First-principles data

Crystal  Symmetry  Case  Method  Remark  Result
monoclinic ZrO2  P21/c, monoclinic  point defect N_O, 4e Wyckoff site, (x, y, z) = (0.43, 0.17, 0.66)  r2SCAN with HSE06 band edges  further charges may be stable  zero phonon line (electron capture at charge 0) 3.16 eV; mean phonon energy (electron capture at charge 0) 55 meV; emission peak if radiative (electron capture at charge 0) 2.18 eV
PbFCl-type CaClF  -  600 K  r2SCAN meta-GGA  -  lattice thermal conductivity within one 100 nm grain (a) 2.1 W/(m K); lattice thermal conductivity within one 100 nm grain (b) 2.1 W/(m K); lattice thermal conductivity within one 100 nm grain (c) 1.1 W/(m K)
Cs2IrBr2F4  I4/mmm, tetragonal  -  r2SCAN+rVV10  -  net magnetic moment 0.11 μB/atom
Cs2NiBr5  I4mm, tetragonal  -  HSE06 hybrid DFT  -  volume 39.4 Å³/atom
melt-quenched amorphous Hf0.53Y0.47O1.24N0.35  -  -  r2SCAN+rVV10  a learned potential made the glass  Cahill-Pohl minimum thermal conductivity at 300 K 0.88 W/(m K); Cahill-Pohl minimum thermal conductivity at high temperature 0.98 W/(m K); longitudinal speed of sound 4.97 km/s; transverse speed of sound 2.55 km/s
In2GaAlS6  C2/c  -  r2SCAN meta-GGA  -  mean Bader basin volume (In) 16.3 Å³; mean Bader basin volume (Ga) 12.6 Å³; mean Bader basin volume (Al) 5.2 Å³; mean Bader basin volume (S) 30.1 Å³
Sc2Mg3Zr2  Cmmm, orthorhombic  -  r2SCAN meta-GGA  -  nearest neighbours (Mg–Mg) 3.13 Å; nearest neighbours (Sc–Zr) 3.15 Å
SrTi2O5  C2, monoclinic  (100)-oriented surface, outermost layer O, subsurface Sr, from the bulk band edges  r2SCAN meta-GGA  -  surface electron affinity 4.24 eV
Rb3CoAg2H9  R-3m  -  r2SCAN meta-GGA  -  states at the Fermi level per eV per atom of its element (Co 3d) 0.75; states at the Fermi level per eV per atom of its element (Ag 4d) 0.31; states at the Fermi level per eV per atom of its element (H 1s) 0.14
TaTiN  P4/nmm, tetragonal  -  DFT-LDA  -  formation energy -1.06 eV/atom
LaNi3Ga2  P6/mmm, hexagonal  -  r2SCAN meta-GGA  -  elastic constant (C11) 182 GPa; elastic constant (C12) 84.5 GPa; elastic constant (C13) 95.3 GPa; elastic constant (C33) 215 GPa; elastic constant (C44) 45.8 GPa
NiPtCuSn  Pmmm, orthorhombic  recoil-free γ-ray resonance absorption by tin-119  r2SCAN meta-GGA  -  isomer shift against CaSnO3 or SnO2 (Sn) 1.37 mm/s; quadrupole splitting (Sn) 0.36 mm/s; field gradient Vzz (Sn) -4.37 ×10²¹ V/m²; field gradient's asymmetry (Sn) 0.09
BiPtInO6  P42nm, tetragonal  -  HSE06 hybrid DFT  -  computed band gap 1.03 eV
RbTmSnCl6  P312, trigonal  -  r2SCAN+rVV10  4f levels left out  computed least direct gap 4.28 eV; computed band gap with spin-orbit coupling 4.01 eV; computed least direct gap with spin-orbit coupling 4.01 eV
NaSe  P-1, triclinic  -  r2SCAN0  -  computed band gap 2.90 eV
ZrPtCuAl  F-43m, cubic  -  SOGGA11  -  volume 16.2 Å³/atom